Calculated properties

At the DD-RSH-CAM level, interstitial O in Y2(CO3)3 (I213) (remark: further charges may be stable) shows a (+1/+2) defect level above the top of the valence band of 1.80 eV, a (+1/+2) defect level below the bottom of the conduction band of 8.65 eV, a (0/+1) defect level above the top of the valence band of 3.69 eV and a (0/+1) defect level below the bottom of the conduction band of 6.77 eV.
According to HSE06, La on Hf's site next to Sr on Hf's site in HfZrO4 (Pc) (an ordered alloy) (remark: the host may rearrange around La_Hf–Sr_Hf(+1)) has a (0/+1) defect level above the top of the valence band of 0.66 eV and a (0/+1) defect level below the bottom of the conduction band of 4.92 eV.
At the r²SCAN+rVV10 with HSE06 band edges level, a H vacancy in C7H10Al3FNO12P3 (P-1) (crystallographic site 2i, (x, y, z) = (0.07, 0.42, 0.41)) shows a (-1/0) defect level above the top of the valence band of 4.28 eV and a (-1/0) defect level below the bottom of the conduction band of 0.90 eV.
According to HSE06, N substituting for O in yavapaiite-type BaGe(PO4)2 (Wyckoff position 8j (0.02, 0.25, 0.32)) (remark: further charges may be stable) has a (-1/0) defect level above the top of the valence band of 2.63 eV and a (-1/0) defect level below the bottom of the conduction band of 3.91 eV.
According to r²SCAN+rVV10 with HSE06 band edges, interstitial H in MgCd4Se5 (I-4) has a (-1/+1) defect level above the top of the valence band of 1.65 eV and a (-1/+1) defect level below the bottom of the conduction band of 0.29 eV.
At the DD-RSH-CAM level, Ba substituting for In in c-In2O3 (Wyckoff position 8a (0, 0, 0)) (remark: further charges may be stable) shows a (+1/+2) defect level above the top of the valence band of 1.44 eV, a (+1/+2) defect level below the bottom of the conduction band of 2.26 eV, a (0/+1) defect level above the top of the valence band of 1.67 eV, a (0/+1) defect level below the bottom of the conduction band of 2.03 eV, a (-1/0) defect level above the top of the valence band of 1.81 eV and a (-1/0) defect level below the bottom of the conduction band of 1.88 eV.
At the PBE0 level, Mg on Al's site next to a vacancy of Al in theta-Al2O3 (C2/m) (remark: the host may rearrange around Mg_Al–v_Al(+1); Mg_Al–v_Al can rearrange into a lower defect) shows a (-1/+1) defect level above the top of the valence band of 1.43 eV.
According to HSE06, an In vacancy in BaIn2O4 (P2_1/m) (Wyckoff 2e, x = 0.84, y = 0.25, z = 0.89) has a (+2/+3) defect level above the top of the valence band of 0.50 eV and a (+2/+3) defect level below the bottom of the conduction band of 3.21 eV.
At the HSE06 level, an O interstitial in ordered Mg0.75Zn0.25O (Cm) (remark: further charges may be stable) shows a (0/+1) defect level above the top of the valence band of 0.68 eV, a (0/+1) defect level below the bottom of the conduction band of 3.64 eV, a (-2/0) defect level above the top of the valence band of 3.14 eV and a (-2/0) defect level below the bottom of the conduction band of 1.18 eV.
According to r²SCAN+rVV10 with HSE06 band edges, a Sn vacancy in Ag2CdSnSe2S2 (Fmm2) has a (+1/+2) defect level above the top of the valence band of 0.33 eV, a (+1/+2) defect level below the bottom of the conduction band of 0.58 eV, a (0/+1) defect level above the top of the valence band of 0.63 eV and a (0/+1) defect level below the bottom of the conduction band of 0.28 eV.
At the HSE06 level, N on O's site in anatase TiO2 (I41/amd) shows a (-1/+5) defect level above the top of the valence band of 2.12 eV and a (-1/+5) defect level below the bottom of the conduction band of 1.53 eV.
According to DD-RSH-CAM, a H interstitial defect in RhSbS3 (Pnma) has a (0/+1) defect level above the top of the valence band of 1.16 eV and a (0/+1) defect level below the bottom of the conduction band of 0.01 eV.
According to HSE06, a B vacancy in BiSc(BO3)2 (R-3) has a (+1/+2) defect level above the top of the valence band of 0.85 eV, a (+1/+2) defect level below the bottom of the conduction band of 4.28 eV, a (-3/+1) defect level above the top of the valence band of 1.65 eV and a (-3/+1) defect level below the bottom of the conduction band of 3.48 eV.
According to r²SCAN with HSE06 band edges, O substituting for S in rock-salt MgS (Fm-3m) has a (0/+1) defect level above the top of the valence band of 0.07 eV and a (0/+1) defect level below the bottom of the conduction band of 3.73 eV.
At the DD-RSH-CAM level, Mg substituting for Y in Y2S3 (Pnma) (4c lattice site at (0.01, 0.25, 0.19) in reduced coordinates) shows a (-1/+1) defect level above the top of the valence band of 0.66 eV and a (-1/+1) defect level below the bottom of the conduction band of 1.00 eV.
At the DD-RSH-CAM level, a H interstitial defect in CaSn2F6 (P-1) shows a (-1/+1) defect level above the top of the valence band of 3.63 eV and a (-1/+1) defect level below the bottom of the conduction band of 2.03 eV.
At the r²SCAN with HSE06 band edges level, a W vacancy in huanzalaite (MgWO4) (remark: further charges may be stable) shows a (-1/+1) defect level above the top of the valence band of 1.82 eV, a (-1/+1) defect level below the bottom of the conduction band of 3.03 eV, a (-2/-1) defect level above the top of the valence band of 2.78 eV, a (-2/-1) defect level below the bottom of the conduction band of 2.07 eV, a (-3/-2) defect level above the top of the valence band of 3.67 eV and a (-3/-2) defect level below the bottom of the conduction band of 1.18 eV.
According to HSE06, a Ba vacancy in Ba2Hf3O8 (C2/m) has a (+3/+4) defect level above the top of the valence band of 0.37 eV, a (+3/+4) defect level below the bottom of the conduction band of 5.33 eV, a (-2/+1) defect level above the top of the valence band of 1.23 eV and a (-2/+1) defect level below the bottom of the conduction band of 4.47 eV.
According to HSE06, As vacancy in LaZn3As3 (Pnma) (site 4c at 0.14 0.25 0.57) (remark: further charges may be stable) has a (0/+1) defect level above the top of the valence band of 0.44 eV and a (0/+1) defect level below the bottom of the conduction band of 0.00 eV.
According to r²SCAN, Al substituting for Hf next to Lu substituting for Hf in monoclinic HfO2 (P2_1/c) (remark: the host may rearrange around Al_Hf–Lu_Hf(0)) has a (-2/0) defect level above the top of the valence band of 0.43 eV.
At the HSE06 level, a K-on-Cu antisite in KBi2CuS4 (Cmc2_1) shows a (-2/0) defect level above the top of the valence band of 1.50 eV and a (-2/0) defect level below the bottom of the conduction band of 0.00 eV.
At the r²SCAN with HSE06 band edges level, a Cu vacancy in CuAl3As2Se2 (P-4m2) shows a (-1/0) defect level above the top of the valence band of 0.14 eV and a (-1/0) defect level below the bottom of the conduction band of 1.89 eV.
At the r²SCAN with HSE06 band edges level, interstitial Al in chalcopyrite CuAlS2 (I-42d) shows a (-1/0) defect level above the top of the valence band of 3.09 eV and a (-1/0) defect level below the bottom of the conduction band of 0.06 eV.
According to DD-RSH-CAM, Si on B's site in Ba3(BO3)As (P63/mmc) has a (0/+1) defect level above the top of the valence band of 1.09 eV, a (0/+1) defect level below the bottom of the conduction band of 1.78 eV, a (-1/0) defect level above the top of the valence band of 1.59 eV and a (-1/0) defect level below the bottom of the conduction band of 1.29 eV.